Simulation summary

NiZnF6 (R-3) by r²SCAN+U -> lowest directional κL at 300 K (r2SCAN, phonon BTE) 5.73 W/m-K, max/min LTC anisotropy at 300 K (DFT-r2SCAN + BTE) 1.39, mean phonon Γ/ω (r2SCAN, 300 K) 2.6 %, largest principal value of the r2SCAN BTE lattice thermal conductivity tensor at 300 K 7.97 W/m-K, thermal-conductivity-weighted median phonon mean free path at 300 K from r2SCAN BTE calculations 23.7 nm, direction-averaged phonon thermal conductivity of the isotopically pure crystal at 300 K from the Boltzmann transport equation with r2SCAN 6.52 W/m-K